CsCaScF6 in P-6 by DFT (LDA) -> cell volume V (9 atoms) 115.8 Å³, volume per atom 12.87 Å³
B2 NiAl by DFT-r2SCAN -> cell volume 23.42 Å³, number of atoms in the cell 2
LiCuSi4P6 in Cm, monoclinic by r2SCAN+rVV10 -> volume of the unit cell (24 atoms) 436.4 Å³
PdTe5 in P2/m, monoclinic by r2SCAN+rVV10 -> unit cell volume (Z = 1) 171.3 Å³, volume per atom 28.55 Å³